Calculated properties

Calculations on a Ca-site vacancy (VCa) in orthorhombic Ca3AsN (Wyckoff position 8d at (0.22, 0.02, 0.72)) with r2SCAN with HSE06 band edges (remark: further charges may be stable) yield a zero-phonon line energy E_ZPL for capture of an electron by the defect with charge -1 of 1.52 eV. With DFT (r2SCAN), we obtain for LaCu2Al3 (No. 63) a small-sphere absorption in water over the 400–700 nm range of 13 μm²/μm³ and a small-sphere absorption in water over the 700–1350 nm range of 3.9 μm²/μm³. With HSE06 + SOC, we obtain for the In0.5625Ga0.4375As0.625P0.375/In0.5625Al0.1875Ga0.25As interface, pseudomorphic on InP(001) a ΔEc (In0.5625Al0.1875Ga0.25As relative to In0.5625Ga0.4375As0.625P0.375) of -0.00481 eV, a ΔEv (In0.5625Ga0.4375As0.625P0.375 relative to In0.5625Al0.1875Ga0.25As) of -0.0124 eV, a calculated bandgap of In0.5625Ga0.4375As0.625P0.375 of 0.899 eV and a calculated bandgap of In0.5625Al0.1875Ga0.25As of 0.882 eV. With r2SCAN+rVV10, we obtain for BaSrMnS3 (Pnma) a mean phonon frequency ⟨ω⟩ for Ba atoms of 92 cm-1, a mean phonon frequency ⟨ω⟩ for Sr atoms of 113 cm-1, a mean phonon frequency ⟨ω⟩ for Mn atoms of 179 cm-1 and a mean phonon frequency ⟨ω⟩ for S atoms of 212 cm-1. With r2SCAN+rVV10 shifted to the HSE06 gap, we obtain for AgUCl6 (No. 12) a calculated optical absorption onset relative to Eg of 0.06 eV, a direct absorption onset at α = 10 μm⁻¹ of 2.69 eV, an α_dir(589 nm) of 0.00 per μm and an ideal solar cell efficiency for a 0.5 μm thick absorber with direct absorption only of 11.4 %. Calculations on ZrCoB4 (No. 55) with DFT (r2SCAN) yield a wavelength at the reflectance minimum of 500 nm and a R at the reflectance dip of 40 %. Calculations on Cu6AgGa6 (Immm) with DFT (r2SCAN) yield a shortest Cu–Cu distance of 2.51 Å, a distance between the nearest copper and gallium atoms of 2.51 Å, a shortest Ga–Ga distance of 2.52 Å and a distance between the nearest silver and gallium atoms of 2.86 Å. Calculations on Ca6Pt5 (No. 12) with DFT (r2SCAN) yield an incompressibility of 54 GPa.